Computed values

According to r²SCAN+rVV10, MgLu$_2$Se$_4$ in Fd$\bar{3}$m has a conventional cell volume of 1484 Å³, a number of atoms in the cell of 56 and a volume per atom of 26.50 Å³.
At the r2SCAN meta-GGA level, NiCoAs$_2$ in P$\bar{3}$m1 shows a volume of the conventional unit cell (Z = 1) of 55.04 Å³.
According to r²SCAN+U, FeCaF$_6$ in P2$_1$/c has a cell volume V of 234.7 Å³ and a number of atoms in the cell of 16.
According to r2SCAN meta-GGA, TcCuLa$_2$O$_6$ in P2$_1$/c has a cell volume (20 atoms) of 252.2 Å³.
According to r2SCAN meta-GGA, SiGe$_3$C$_4$ in Pm has a cell volume V of 121.7 Å³, a number of formula units Z of 1 and a volume per atom of 15.22 Å³.
According to TM, CaSrSSe in R3m has a cell volume (hexagonal axes, 12 atoms) of 317.6 Å³.
At the vdW-DF3-opt1 level, GaMg in P$\bar{6}$m2 shows a unit cell volume of 38.48 Å³ and a number of formula units Z of 1.
According to HSE06 hybrid DFT, Hf$_2$N$_2$Se in Immm has a unit cell volume (Z = 2) of 172.7 Å³ and a volume per atom of 17.27 Å³.
At the BLYP level, Sr$_2$SSe in R3m shows a unit cell volume (hexagonal axes) of 373.4 Å³ and a number of formula units Z of 3.
At the r2SCAN meta-GGA level, Ti$_2$ZrBa$_3$Se$_9$ in P4mm shows a unit cell volume of 406.7 Å³ and a number of atoms in the cell of 15.
At the rVV10 level, CCl$_2$OS in P2$_1$/c shows a volume of the unit cell (Z = 4) of 418.8 Å³.
According to r2SCAN meta-GGA, cubic MnCsF$_3$ has a unit cell volume (Z = 1) of 80.85 Å³ and a volume per atom of 16.17 Å³.
According to r2SCAN meta-GGA, Be$_2$Ge$_2$AsP$_3$ in C2 has a volume of the unit cell of 289.0 Å³ and a number of atoms in the cell of 16.
At the MACE-MPA-0+D3(BJ) (machine-learned potential) level, Y3GaO6 in R3 shows a volume of the conventional unit cell (hexagonal axes) of 399.0 Å³ and a number of formula units Z of 3.
At the r2SCAN meta-GGA level, rutile SnO$_2$ shows a unit cell volume of 72.54 Å³ and a number of formula units Z of 2.
According to MACE-MPA-0 (machine-learned potential), BiAlRbH in P3m1 has a conventional cell volume of 115.2 Å³ and a number of formula units Z of 1.
According to DFT (PBEsol), KIrS2 in R3m has a unit cell volume (hexagonal axes) of 236.2 Å³ and a number of atoms in the cell of 12.
At the AM05 level, Al$_3$Sc$_2$Ge in R$\bar{3}$m shows a unit cell volume (hexagonal axes) of 313.3 Å³, a number of formula units Z of 3 and a volume per atom of 17.41 Å³.
At the DFT (PBE) level, ordered Cd$_{0.25}$Zn$_{0.75}$S in P3m1 shows a unit-cell volume (8 atoms) of 176.3 Å³.
At the DFT (PBEsol) level, Na7SbO6 in R3 shows a cell volume (hexagonal axes, Z = 3) of 549.7 Å³ and a volume per atom of 13.09 Å³.
According to DFT (PBEsol), cubic InP in F$\bar{4}$3m has a volume of the conventional unit cell (Z = 4) of 202.7 Å³.
According to r2SCAN meta-GGA, Mn3Co4Ge in Fmmm has a conventional cell volume (Z = 4) of 367.9 Å³ and a volume per atom of 11.50 Å³.
At the r2SCAN meta-GGA level, AlMg$_2$Li$_4$Si in P3m1 shows a cell volume (8 atoms) of 147.1 Å³.
At the r²SCAN+rVV10 level, CsPuHCl6 in P1 shows a conventional cell volume (Z = 1) of 279.4 Å³.
According to TM, AuCsS in Cmcm has a unit-cell volume of 380.1 Å³ and a number of formula units Z of 4.
At the r²SCAN+U+rVV10 level, AuCuKBr$_6$ in P1 shows a conventional cell volume (Z = 1) of 281.7 Å³.
At the r2SCAN meta-GGA level, Au$_3$Ba$_8$ in R$\bar{3}$m shows a unit cell volume (hexagonal axes) of 1775 Å³ and a number of formula units Z of 3.
According to DFT (PBEsol), Ta$_2$LaSi$_2$C in P4/mmm has a volume of the unit cell of 103.3 Å³ and a number of atoms in the cell of 6.
At the DFT (PBEsol) level, cubic PbHfO3 in Pm-3m shows a cell volume of 70.17 Å³, a number of formula units Z of 1 and a volume per atom of 14.03 Å³.
At the PET-OMat-S+D3(BJ) (machine-learned potential) level, CsBSe3 in P21/c shows a volume of the unit cell (20 atoms) of 567.9 Å³.
At the rSCAN level, Cr$_2$WMoSr$_4$O$_{12}$ in I4/mmm (remark: not the ground state; doubtful) shows a unit cell volume of 485.1 Å³ and a number of formula units Z of 2.
According to revTPSS, B$_3$N$_2$P in C222 has a conventional cell volume of 186.0 Å³ and a number of formula units Z of 4.